Simulation summary

With DFT-r2SCAN, we obtain for CaAl4O7 (C2/c) a band edge's slope at 300 K (conduction edge at a fixed lattice) of -0.37 meV/K, a band edge's zero point shift (conduction edge at a fixed lattice) of -227 meV and a band edge's shift at 300 K (conduction edge at a fixed lattice) of -290 meV.
With DFT-r2SCAN, we obtain for GeO (germanium monoxide) (Pca2_1) a band edge's slope at 300 K (conduction edge at a fixed lattice) of -0.45 meV/K, a band edge's zero point shift (conduction edge at a fixed lattice) of -149 meV and a band edge's shift at 300 K (conduction edge at a fixed lattice) of -239 meV.
Calculations on SrHfO3 (Pnma) with DFT-r2SCAN yield a band edge's slope at 300 K (conduction edge at a fixed lattice) of -0.07 meV/K, a band edge's zero point shift (conduction edge at a fixed lattice) of -164 meV and a band edge's shift at 300 K (conduction edge at a fixed lattice) of -170 meV.
With DFT-r2SCAN, we obtain for K2NiF4-type barium orthostannate a band edge's slope at 300 K (conduction edge at a fixed lattice) of -0.36 meV/K, a band edge's zero point shift (conduction edge at a fixed lattice) of -165 meV and a band edge's shift at 300 K (conduction edge at a fixed lattice) of -226 meV.